Calculated properties

[a dielectric-dependent hybrid + spin-orbit coupling] β-Al0.25Ga1.75O3/β-Al1.25Ga0.75O3 on β-Al1.25Ga0.75O3(010) (remark: this method failed a lab check: barrier for holes): valence-band offset (β-Al0.25Ga1.75O3 minus β-Al1.25Ga0.75O3) = 0.116 eV
[r²SCAN+U] CaFeV(P2O7)2 [#1]: average Ca Bader charge = 1.66 e, average Fe Bader charge = 2.07 e, average V Bader charge = 2.08 e, average P Bader charge = 3.88 e, average O Bader charge = -1.52 e
[HSE06] C26H34O8 [#1]: calculated band gap Eg = 4.5 eV
[r²SCAN+rVV10] RbLiMg2Cl6 [C2/c]: E_hull = 110 meV/atom, E_coh = 3.53 eV/atom, density = 2.08 g/cm³
[r²SCAN+rVV10] Ni2Pd2Au3In2 [P-1], P-1 order with 43% unlike pairs (remark: doubtful: it includes the strain energy of another functional's geometry): formation energy = -0.2 eV/atom
[HSE06] MnIF [P21/c]: calculated lowest direct bandgap = 4.38 eV, calculated band gap including spin-orbit coupling = 4.24 eV
[r²SCAN] SrZnTeO5 [#15]: formation energy = -1.9 eV/atom
[r²SCAN] V5S8 [#2]: magnetic moment = 0.1 μB/atom
[r²SCAN] ZrTaMoIr [#216]: color coordinate L* = 80, a* = 1, CIELAB b* = -6, CIE 1976 a,b chroma = 6
[PBEsol] Co3Ru [#187]: electrical resistivity at 300 K = 16 μΩ cm
[r²SCAN] SrMnO3 [#62]: density = 5.06 g/cm³, ΔE vs. competing phases = 30 meV/atom, E_coh = 5.31 eV/atom
[MACE-MPA-0 (machine-learned potential)] TaNbAs4 [#8]: V/N = 18 A^3/atom
[r²SCAN with HSE06 band edges] Cu2Al2Se3S [#5], V_S, in the growth that favours it most: formation energy ΔEf with the Fermi level at the center of the bandgap = 2.09 eV
[r²SCAN+rVV10 with HSE06 band edges] monoclinic GeP [#12], V_P, site 4i at 0.34 0 0.95, in the growth that favours it most (remark: further charges may be stable): energy of formation for net charge +1 with the electron chemical potential at the VBM = 1.99 eV, energy of formation for net charge 0 with the electron chemical potential at the VBM = 1.85 eV, energy of formation for net charge -1 with the electron chemical potential at the VBM = 2.13 eV, energy of formation for net charge -2 with the electron chemical potential at the VBM = 3.03 eV, energy of formation for net charge -3 with the electron chemical potential at the VBM = 4.17 eV
[r²SCAN] Ca10V3O12(PO4)3F2 [#174]: calculated band gap Eg = 4.2 eV
[PBEsol] Cs2N3Br [#127]: elastic stiffness c33 = 28.35 GPa, elastic stiffness c44 = 8.08 GPa, ν (Hill average) = 0.270, polycrystalline longitudinal elastic wave velocity vl = 2.648 km/s, polycrystalline transverse sound velocity = 1.485 km/s, Debye temperature from elastic constants = 164.7 K